Calculated properties

compound; space group; theory; remark; result
Sr6ZnNb2O12; C2/m; DFT-r2SCAN; has imaginary modes; "maximum imaginary frequency in the phonon spectrum (given as negative) -68 cm⁻¹; phonon cut-off frequency ν_max 851 cm⁻¹"
La₆BO₆N₃; #63; DFT-r2SCAN; has imaginary modes; "maximum imaginary frequency in the phonon spectrum (given as negative) -50 cm⁻¹; phonon cut-off frequency ν_max 1131 cm⁻¹; maximum longitudinal phonon frequency at the Gamma point 1131 cm⁻¹"
ZrSn(PO₄)₂; #12; DFT-r2SCAN; has imaginary modes; "maximum imaginary frequency in the phonon spectrum (given as negative) -104 cm⁻¹; phonon cut-off frequency ν_max 1185 cm⁻¹"
BiGaWO6; P-31c; DFT-r2SCAN; has imaginary modes; "maximum imaginary frequency in the phonon spectrum (given as negative) -79 cm⁻¹; phonon cut-off frequency ν_max 796 cm⁻¹"
Ba3Dy4O9; R32; DFT-r2SCAN; has imaginary modes; "maximum imaginary frequency in the phonon spectrum (given as negative) -16 cm⁻¹; phonon cut-off frequency ν_max 672 cm⁻¹"
ZrNi₂; #227; DFT-r2SCAN; has imaginary modes; "maximum imaginary frequency in the phonon spectrum (given as negative) -46 cm⁻¹; phonon cut-off frequency ν_max 333 cm⁻¹"
BaZn₂Hf₂O₇; #139; DFT-r2SCAN; has imaginary modes; "maximum imaginary frequency in the phonon spectrum (given as negative) -87 cm⁻¹; phonon cut-off frequency ν_max 809 cm⁻¹; maximum longitudinal phonon frequency at the Gamma point 760 cm⁻¹"
KPbPS₄; #62; r2SCAN+rVV10; has imaginary modes; "maximum imaginary frequency in the phonon spectrum (given as negative) -32 cm⁻¹; phonon cut-off frequency ν_max 587 cm⁻¹; maximum longitudinal phonon frequency at the Gamma point 587 cm⁻¹"
KCuCl₂; #166; r2SCAN+rVV10; has imaginary modes; "maximum imaginary frequency in the phonon spectrum (given as negative) -15 cm⁻¹; phonon cut-off frequency ν_max 425 cm⁻¹; maximum longitudinal phonon frequency at the Gamma point 425 cm⁻¹"
SrLa₂PtO₅; #127; DFT-r2SCAN; has imaginary modes; "maximum imaginary frequency in the phonon spectrum (given as negative) -113 cm⁻¹; phonon cut-off frequency ν_max 716 cm⁻¹"
RbCd(CO₃)F; #187; DFT-r2SCAN; has imaginary modes; "maximum imaginary frequency in the phonon spectrum (given as negative) -246 cm⁻¹; phonon cut-off frequency ν_max 1543 cm⁻¹; maximum longitudinal phonon frequency at the Gamma point 1543 cm⁻¹"
AgRhS₂; #166; DFT-r2SCAN; has imaginary modes; "maximum imaginary frequency in the phonon spectrum (given as negative) -21 cm⁻¹; phonon cut-off frequency ν_max 412 cm⁻¹"
Ge₂As₂Te₅; #164; r2SCAN+rVV10; has imaginary modes; "maximum imaginary frequency in the phonon spectrum (given as negative) -81 cm⁻¹; phonon cut-off frequency ν_max 193 cm⁻¹"
Al₂SnO(BO₃)₂; #155; DFT-r2SCAN; has imaginary modes; "maximum imaginary frequency in the phonon spectrum (given as negative) -32 cm⁻¹; phonon cut-off frequency ν_max 1385 cm⁻¹; maximum longitudinal phonon frequency at the Gamma point 1385 cm⁻¹"
YScO3; P63/mmc; DFT-r2SCAN; has imaginary modes; "maximum imaginary frequency in the phonon spectrum (given as negative) -88 cm⁻¹; phonon cut-off frequency ν_max 696 cm⁻¹; maximum longitudinal phonon frequency at the Gamma point 696 cm⁻¹"
Li₄PbFeO₆; #5; r2SCAN+U; has imaginary modes; "maximum imaginary frequency in the phonon spectrum (given as negative) -183 cm⁻¹; phonon cut-off frequency ν_max 667 cm⁻¹; maximum longitudinal phonon frequency at the Gamma point 667 cm⁻¹"
MnCr3Se8; R-3m; r2SCAN+rVV10; has imaginary modes; "maximum imaginary frequency in the phonon spectrum (given as negative) -53 cm⁻¹; phonon cut-off frequency ν_max 272 cm⁻¹"
K₂RaSnTe₄; #121; r2SCAN+rVV10; has imaginary modes; "maximum imaginary frequency in the phonon spectrum (given as negative) -25 cm⁻¹; phonon cut-off frequency ν_max 183 cm⁻¹; maximum longitudinal phonon frequency at the Gamma point 182 cm⁻¹"
Fe₂AlGe; #123; DFT-r2SCAN; has imaginary modes; "maximum imaginary frequency in the phonon spectrum (given as negative) -162 cm⁻¹; phonon cut-off frequency ν_max 361 cm⁻¹"
TiS₂; #194; r2SCAN+rVV10; has imaginary modes; maximum imaginary frequency in the phonon spectrum (given as negative) -34 cm⁻¹
ZnGaF₅; #71; DFT-r2SCAN; has imaginary modes; "maximum imaginary frequency in the phonon spectrum (given as negative) -105 cm⁻¹; phonon cut-off frequency ν_max 731 cm⁻¹; maximum longitudinal phonon frequency at the Gamma point 731 cm⁻¹"
AgZn₂F₆; #12; DFT-r2SCAN; has imaginary modes; "maximum imaginary frequency in the phonon spectrum (given as negative) -136 cm⁻¹; phonon cut-off frequency ν_max 481 cm⁻¹"
LaIrIn2; Cmcm; DFT-r2SCAN; has imaginary modes; "maximum imaginary frequency in the phonon spectrum (given as negative) -21 cm⁻¹; phonon cut-off frequency ν_max 170 cm⁻¹"
CaPb5Br12; C2/m; r2SCAN+rVV10; has imaginary modes; "maximum imaginary frequency in the phonon spectrum (given as negative) -18 cm⁻¹; phonon cut-off frequency ν_max 212 cm⁻¹; maximum longitudinal phonon frequency at the Gamma point 209 cm⁻¹"